First-principles data

Compound & Symmetry & Method & Result \\
\hline
AuRhS2 & R-3m & r2SCAN meta-GGA & nearest neighbours (Au–S) 2.30 Å; nearest neighbours (Rh–S) 2.37 Å \\
Y$_{3}$Pt$_{5}$ & Cmcm & r2SCAN meta-GGA & nearest neighbours (Pt–Pt) 2.75 Å; nearest neighbours (Y–Pt) 2.76 Å \\
EuMnNH$_{2}$ & P4/mmm & r2SCAN meta-GGA & nearest neighbours (Mn–H) 1.82 Å; nearest neighbours (Mn–N) 1.92 Å; nearest neighbours (Eu–N) 2.58 Å \\